BaAlO(BO3) in Cccm / Boltzmann equation in the hybrid HSE06 / share of the lattice thermal conductivity that is tunnelling between modes at 300 K by the Boltzmann equation in HSE06: 11.41 % / ratio of the best direction's lattice thermal conductivity to the worst's at 300 K by the Boltzmann equation in HSE06: 2.81 / lattice thermal conductivity in HSE06 at 300 K in the worst direction: 1.34 W/(m K) / mean width of the phonons, as a share of their frequency, at 300 K by the Boltzmann equation in HSE06: 2.58 % / mean lattice thermal conductivity at 300 K by the Boltzmann equation in HSE06: 2.50 W/(m K)
Bi3(TeO6)(BO3) in P63 / Boltzmann equation in the hybrid HSE06 / share of the lattice thermal conductivity that is tunnelling between modes at 300 K by the Boltzmann equation in HSE06: 17.56 % / ratio of the lattice thermal conductivity in HSE06 at 300 K in the best direction to that in the worst: 1.1 / lattice thermal conductivity in HSE06 at 300 K in the worst direction: 1.93 W/(m K) / mean width of the phonons, as a share of their frequency, in HSE06 at 300 K: 2.5 % / mean lattice thermal conductivity at 300 K by the Boltzmann equation in HSE06: 2.02 W/(m K)
tetragonal AgGa₅Se₈ in P4̄2m / Boltzmann equation in the hybrid HSE06 / share of the lattice thermal conductivity that is tunnelling between modes at 300 K by the Boltzmann equation in HSE06: 4.20 % / ratio of the best direction's lattice thermal conductivity to the worst's at 300 K by the Boltzmann equation in HSE06: 3.20 / lattice thermal conductivity in HSE06 at 300 K in the worst direction: 1.28 W/(m K) / mean width of the phonons, as a share of their frequency, at 300 K by the Boltzmann equation in HSE06: 1.68 % / mean lattice thermal conductivity at 300 K by the Boltzmann equation in HSE06: 3.16 W/(m K)